Calculated properties

Within DFT (r2SCAN), NbV2Al (P4/mmm) is found to have a quadrupole coupling size (V) of 3.50 MHz, a highest NQR line (V) of 0.722 MHz, a field gradient Vzz (Al) of 1.54 ×10²¹ V/m², a field gradient's asymmetry (Al) of 0.00, a quadrupole coupling size (Al) of 5.45 MHz and a highest NQR line (Al) of 1.64 MHz.